Computed values

Formula  Space group  Case  Functional  Remark  Result
ordered Mg0.5Hg0.5O  R-3m, no. 166  point defect Hg_Mg, in equilibrium with the competing phases the host would decompose into  r²SCAN with HSE06 band edges  -  defect formation energy ΔH_D,q (q = +2, E_F = E_V) -0.48 eV; defect formation energy ΔH_D,q (q = +1, E_F = E_V) -0.03 eV; defect formation energy ΔH_D,q (q = 0, E_F = E_V) 1.00 eV; defect formation energy ΔH_D,q (q = -2, E_F = E_V) 8.23 eV
Cu2CdSiSe3S  Cm  V on Cu's site, in the growth that favours it most  r²SCAN with HSE06 band edges  -  defect formation energy ΔH_D,q (q = +2, E_F = E_V) 0.83 eV; defect formation energy ΔH_D,q (q = +1, E_F = E_V) 1.23 eV; defect formation energy ΔH_D,q (q = 0, E_F = E_V) 2.86 eV; defect formation energy ΔH_D,q (q = -1, E_F = E_V) 4.92 eV
potassium lithium aluminum phosphide K2LiAlP2  Ibam, no. 72  point defect C_P, in the growth regime where the defect forms most readily  r²SCAN with HSE06 band edges  -  defect formation energy ΔH_D,q (q = +1, E_F = E_V) 2.07 eV; defect formation energy ΔH_D,q (q = 0, E_F = E_V) 2.31 eV; defect formation energy ΔH_D,q (q = -1, E_F = E_V) 3.42 eV
Ag3NbSe2S2  Cmm2  F on S's site, in the growth that favours it most  r²SCAN+rVV10 with HSE06 band edges  -  defect formation energy ΔH_D,q (q = +1, E_F = E_V) 1.18 eV; defect formation energy ΔH_D,q (q = 0, E_F = E_V) 2.37 eV; defect formation energy ΔH_D,q (q = -1, E_F = E_V) 3.95 eV
Cd5OS4  I-4m2, no. 119  point defect Va_Cd, Wyckoff position 4e (0, 0, 0.22), at the chemical potential limit most favorable to the defect  r²SCAN with HSE06 band edges  further charges may be stable  defect formation energy ΔH_D,q (q = +4, E_F = E_V) -0.71 eV; defect formation energy ΔH_D,q (q = +3, E_F = E_V) -0.04 eV; defect formation energy ΔH_D,q (q = +2, E_F = E_V) 0.82 eV; defect formation energy ΔH_D,q (q = +1, E_F = E_V) 2.38 eV; defect formation energy ΔH_D,q (q = 0, E_F = E_V) 3.16 eV
AgAuCl4  C2/c  Cl vacancy, site 8f at 0.14 0.32 0.65, in equilibrium with the phases into which the crystal would decompose  r²SCAN+rVV10 with HSE06 band edges  -  defect formation energy ΔH_D,q (q = 0, E_F = E_V) 1.15 eV; defect formation energy ΔH_D,q (q = -1, E_F = E_V) 2.68 eV
strontium zinc phosphide Sr2ZnP2  Cmc2_1, no. 36  point defect Zn_P, under growth conditions most conducive to the defect, on the 4a site at (0, 0.17, 0.72)  r²SCAN+rVV10 with HSE06 band edges  further charges may be stable  defect formation energy ΔH_D,q (q = -3, E_F = E_V) 6.05 eV
ordered Mg0.25Zn0.75O  Pmn2_1, no. 31  point defect Va_O, under growth conditions most conducive to the defect, on the 2a site at (0, 0.17, 0.62)  r²SCAN with HSE06 band edges  further charges may be stable  defect formation energy ΔH_D,q (q = +2, E_F = E_V) -2.60 eV; defect formation energy ΔH_D,q (q = +1, E_F = E_V) -0.47 eV; defect formation energy ΔH_D,q (q = 0, E_F = E_V) 1.28 eV